Computed values

| compound | space group | theory | result |
|---|---|---|---|
| LaYGa2 | Amm2 | DFT-r2SCAN | E_above_hull 20 meV per atom; cohesive energy of the solid 4.14 eV atom⁻¹; density of states at the Fermi level 0.60 per eV per atom; band-structure Sommerfeld coefficient γ_band 5.64 mJ/(mol K²); ρ 5.82 g cm⁻³ |
| La2RhIrGa4 | Amm2 | DFT-r2SCAN | E_above_hull 52 meV per atom; cohesive energy of the solid 4.77 eV atom⁻¹; density of states at the Fermi level 0.62 per eV per atom; band-structure Sommerfeld coefficient γ_band 11.76 mJ/(mol K²); ρ 8.73 g cm⁻³; formation energy per atom including spin-orbit coupling -0.797 eV atom⁻¹ |
| B2GeRh5 | Immm | DFT-r2SCAN | E_above_hull 85 meV per atom; cohesive energy of the solid 5.76 eV atom⁻¹; density of states at the Fermi level 0.50 per eV per atom; band-structure Sommerfeld coefficient γ_band 9.52 mJ/(mol K²); ρ 10.22 g cm⁻³ |
| FeIrNiV | Pmmm | DFT-r2SCAN | E_above_hull 18 meV per atom; cohesive energy of the solid 5.62 eV atom⁻¹; density of states at the Fermi level 0.48 per eV per atom; band-structure Sommerfeld coefficient γ_band 4.56 mJ/(mol K²); ρ 11.96 g cm⁻³; formation energy per atom including spin-orbit coupling -0.336 eV atom⁻¹ |
| Al3FeSi2 | I4cm | DFT-r2SCAN | E_above_hull 38 meV per atom; cohesive energy of the solid 4.26 eV atom⁻¹; density of states at the Fermi level 0.19 per eV per atom; band-structure Sommerfeld coefficient γ_band 2.64 mJ/(mol K²); ρ 3.74 g cm⁻³ |
| HfNi6Si4 | P-6m2 | DFT-r2SCAN | E_above_hull 0.0 meV per atom; cohesive energy of the solid 5.46 eV atom⁻¹; density of states at the Fermi level 0.67 per eV per atom; band-structure Sommerfeld coefficient γ_band 17.4 mJ/(mol K²); ρ 8.12 g cm⁻³; formation energy per atom including spin-orbit coupling -0.642 eV atom⁻¹ |
| Zr2VB6 | P6/mmm | DFT-r2SCAN | E_above_hull 71 meV per atom; cohesive energy of the solid 6.81 eV atom⁻¹; density of states at the Fermi level 0.22 per eV per atom; band-structure Sommerfeld coefficient γ_band 4.59 mJ/(mol K²); ρ 5.74 g cm⁻³ |
| Ag3Cd4F12 | Im-3 | DFT-r2SCAN | E_above_hull 58 meV per atom; cohesive energy of the solid 3.21 eV atom⁻¹; density of states at the Fermi level 0.76 per eV per atom; band-structure Sommerfeld coefficient γ_band 34.2 mJ/(mol K²); ρ 5.55 g cm⁻³ |
| VCoGa | P63/mmc | DFT-r2SCAN | E_above_hull 113 meV per atom; cohesive energy of the solid 4.28 eV atom⁻¹; density of states at the Fermi level 0.60 per eV per atom; band-structure Sommerfeld coefficient γ_band 4.20 mJ/(mol K²); ρ 8.14 g cm⁻³ |
| Cl6Cu2NaRb2 | C2/m | r2SCAN+rVV10 | E_above_hull 48 meV per atom; cohesive energy of the solid 3.26 eV atom⁻¹; density of states at the Fermi level 0.51 per eV per atom; band-structure Sommerfeld coefficient γ_band 13.3 mJ/(mol K²); ρ 3.00 g cm⁻³ |
| CaMgCu2Si2 | P-3m1 | DFT-r2SCAN | E_above_hull 85 meV per atom; cohesive energy of the solid 3.81 eV atom⁻¹; density of states at the Fermi level 0.32 per eV per atom; band-structure Sommerfeld coefficient γ_band 4.56 mJ/(mol K²); ρ 4.03 g cm⁻³ |
| La2ThPaN4 | P2/m | DFT-r2SCAN | E_above_hull 4 meV per atom; cohesive energy of the solid 6.64 eV atom⁻¹; density of states at the Fermi level 0.40 per eV per atom; band-structure Sommerfeld coefficient γ_band 7.44 mJ/(mol K²); ρ 9.58 g cm⁻³; formation energy per atom including spin-orbit coupling -1.738 eV atom⁻¹ |
| Mg2N2Zr | P-3m1 | r2SCAN+rVV10 | E_above_hull 97 meV per atom; cohesive energy of the solid 5.08 eV atom⁻¹; density of states at the Fermi level 0.24 per eV per atom; band-structure Sommerfeld coefficient γ_band 2.75 mJ/(mol K²); ρ 4.10 g cm⁻³ |
| As2ErNi4 | P4_2/mnm | DFT-r2SCAN | E_above_hull 0.0 meV per atom; density of states at the Fermi level 0.68 per eV per atom; band-structure Sommerfeld coefficient γ_band 11.27 mJ/(mol K²); ρ 9.57 g cm⁻³ |
| BaNb3Te3 | P2_1/m | r2SCAN+rVV10 | E_above_hull 0.0 meV per atom; cohesive energy of the solid 5.21 eV atom⁻¹; density of states at the Fermi level 0.35 per eV per atom; band-structure Sommerfeld coefficient γ_band 5.88 mJ/(mol K²); ρ 6.87 g cm⁻³; formation energy per atom including spin-orbit coupling -0.911 eV atom⁻¹ |
| Zr2TiSn | P4/mmm | DFT-r2SCAN | E_above_hull 68 meV per atom; cohesive energy of the solid 5.19 eV atom⁻¹; density of states at the Fermi level 0.88 per eV per atom; band-structure Sommerfeld coefficient γ_band 8.24 mJ/(mol K²); ρ 6.80 g cm⁻³; formation energy per atom including spin-orbit coupling -0.355 eV atom⁻¹ |
| RhSmZn | Pnma | DFT-r2SCAN | E_above_hull 0.0 meV per atom; density of states at the Fermi level 0.46 per eV per atom; band-structure Sommerfeld coefficient γ_band 3.27 mJ/(mol K²); ρ 9.14 g cm⁻³ |
| Ag3Ga8La3 | Immm | DFT-r2SCAN | E_above_hull 33 meV per atom; cohesive energy of the solid 3.63 eV atom⁻¹; density of states at the Fermi level 0.22 per eV per atom; band-structure Sommerfeld coefficient γ_band 7.3 mJ/(mol K²); ρ 7.52 g cm⁻³ |
| Ni6PdRh | P4/mmm | DFT-r2SCAN | E_above_hull 22 meV per atom; cohesive energy of the solid 4.67 eV atom⁻¹; density of states at the Fermi level 1.07 per eV per atom; band-structure Sommerfeld coefficient γ_band 20.08 mJ/(mol K²); ρ 10 g cm⁻³ |
| IrNiTiZn | I-4m2 | DFT-r2SCAN | E_above_hull 0.0 meV per atom; cohesive energy of the solid 5.10 eV atom⁻¹; density of states at the Fermi level 0.34 per eV per atom; band-structure Sommerfeld coefficient γ_band 3.20 mJ/(mol K²); ρ 11.38 g cm⁻³; formation energy per atom including spin-orbit coupling -0.608 eV atom⁻¹ |
| Cr2MnNRu | Amm2 | DFT-r2SCAN | E_above_hull 213 meV per atom; cohesive energy of the solid 4.45 eV atom⁻¹; density of states at the Fermi level 0.57 per eV per atom; band-structure Sommerfeld coefficient γ_band 6.75 mJ/(mol K²); ρ 7.72 g cm⁻³ |
| Al5CaPt3 | Pnma | DFT-r2SCAN | E_above_hull 0.0 meV per atom; cohesive energy of the solid 5.16 eV atom⁻¹; density of states at the Fermi level 0.32 per eV per atom; band-structure Sommerfeld coefficient γ_band 6.75 mJ/(mol K²); ρ 8.16 g cm⁻³; formation energy per atom including spin-orbit coupling -1.025 eV atom⁻¹ |
| Au2CuIn3Sc3 | P-62m | DFT-r2SCAN | E_above_hull 0.0 meV per atom; cohesive energy of the solid 4.01 eV atom⁻¹; density of states at the Fermi level 0.23 per eV per atom; band-structure Sommerfeld coefficient γ_band 4.86 mJ/(mol K²); ρ 8.83 g cm⁻³; formation energy per atom including spin-orbit coupling -0.697 eV atom⁻¹ |
| BMgPd3 | P4/mbm | DFT-r2SCAN | E_above_hull 76 meV per atom; cohesive energy of the solid 4.50 eV atom⁻¹; density of states at the Fermi level 0.37 per eV per atom; band-structure Sommerfeld coefficient γ_band 4.35 mJ/(mol K²); ρ 8.32 g cm⁻³ |
| Ta3Te4 | C2/m | DFT-r2SCAN | E_above_hull 140 meV per atom; cohesive energy of the solid 4.97 eV atom⁻¹; density of states at the Fermi level 0.47 per eV per atom; band-structure Sommerfeld coefficient γ_band 7.70 mJ/(mol K²); ρ 10.35 g cm⁻³; formation energy per atom including spin-orbit coupling -0.259 eV atom⁻¹ |
| AuCu2Pt9 | P4/mmm | DFT-r2SCAN | E_above_hull 25 meV per atom; cohesive energy of the solid 5.27 eV atom⁻¹; density of states at the Fermi level 0.77 per eV per atom; band-structure Sommerfeld coefficient γ_band 21.7 mJ/(mol K²); ρ 19.35 g cm⁻³; formation energy per atom including spin-orbit coupling -0.065 eV atom⁻¹ |
| CsSe5TiU | Pmma | r2SCAN+rVV10 | E_above_hull 1 meV per atom; cohesive energy of the solid 4.56 eV atom⁻¹; density of states at the Fermi level 0.36 per eV per atom; band-structure Sommerfeld coefficient γ_band 6.80 mJ/(mol K²); ρ 6.16 g cm⁻³; formation energy per atom including spin-orbit coupling -1.418 eV atom⁻¹ |
| As3Pd6Y2 | P-62m | DFT-r2SCAN | E_above_hull 47 meV per atom; cohesive energy of the solid 4.61 eV atom⁻¹; density of states at the Fermi level 0.38 per eV per atom; band-structure Sommerfeld coefficient γ_band 9.8 mJ/(mol K²); ρ 8.60 g cm⁻³ |
| CaCoLa2Sr | P4/mmm | DFT-r2SCAN | E_above_hull 124 meV per atom; cohesive energy of the solid 3.21 eV atom⁻¹; density of states at the Fermi level 0.94 per eV per atom; band-structure Sommerfeld coefficient γ_band 11.05 mJ/(mol K²); ρ 4.26 g cm⁻³ |
| Ge2InYb2 | P4/mbm | DFT-r2SCAN | E_above_hull 0.0 meV per atom; cohesive energy of the solid 3.56 eV atom⁻¹; density of states at the Fermi level 0.88 per eV per atom; band-structure Sommerfeld coefficient γ_band 10.35 mJ/(mol K²); ρ 8.90 g cm⁻³; formation energy per atom including spin-orbit coupling -0.735 eV atom⁻¹ |
| Y2Ti4Ga3N3 | C2/c | DFT-r2SCAN | E_above_hull 18 meV per atom; cohesive energy of the solid 5.50 eV atom⁻¹; density of states at the Fermi level 0.48 per eV per atom; band-structure Sommerfeld coefficient γ_band 13.6 mJ/(mol K²); ρ 5.93 g cm⁻³ |
| AsRuTi | P-62m | DFT-r2SCAN | E_above_hull 35 meV per atom; cohesive energy of the solid 5.39 eV atom⁻¹; density of states at the Fermi level 0.95 per eV per atom; band-structure Sommerfeld coefficient γ_band 6.72 mJ/(mol K²); ρ 8.31 g cm⁻³ |